Simulation summary

At the hybrid DFT (HSE06) level, the silver copper vanadium telluride Ag3Cu3V2Te8 (R3m) shows a calculated band-gap energy of 1.12 eV.

At the r2SCAN with HSE06 band edges level, a calcium vacancy in Ca2B6O11 (P21/c) (Wyckoff 4e, x = 0.03, y = 0.01, z = 0.28) shows a charge-state transition level (-/2-) referenced to the VBM of 2.51 eV and a charge-state transition level (-/2-) under the CBM of 5.01 eV.

According to DFT-PBEsol, TaNbInC (P-3m1) has a calculated band-gap energy of 0.00 eV.

At the r2SCAN+rVV10 level, Y4BiAs2Se (P2/m) shows a 11 component of the elastic stiffness tensor in Voigt notation of 142 GPa, a 12 component of the elastic stiffness tensor in Voigt notation of 38.1 GPa, a 13 component of the elastic stiffness tensor in Voigt notation of 51.8 GPa, a 22 component of the elastic stiffness tensor in Voigt notation of 142 GPa, a 23 component of the elastic stiffness tensor in Voigt notation of 52.3 GPa and a 33 component of the elastic stiffness tensor in Voigt notation of 126 GPa.

According to DFT (r2SCAN), the francium gadolinium fluoride Fr2GdF6 (P-62m) has an orbital-resolved DOS at EF for Gd 5d (eV⁻¹ per Gd atom) of 0.007, an orbital-resolved DOS at EF for Gd 4f (eV⁻¹ per Gd atom) of 0.033 and an orbital-resolved DOS at EF for F 2p (eV⁻¹ per F atom) of 1.50.

According to r2SCAN with the coupling to phonons, the Sm-Ir-Tl compound Sm4IrTl (F-43m) has an electronic heat capacity coefficient γel (r2SCAN functional) of 16.89 mJ/(mol K²).

According to DFT (r2SCAN), RbB2AsO6 (I-42d) has a formation energy of -2.11 eV per atom.

According to DFT (r2SCAN), the indium molybdenum oxide In2MoO6 (P42/mnm) has an average In vibrational frequency ωav of 166 cm⁻¹, an average Mo vibrational frequency ωav of 250 cm⁻¹ and an average O vibrational frequency ωav of 424 cm⁻¹.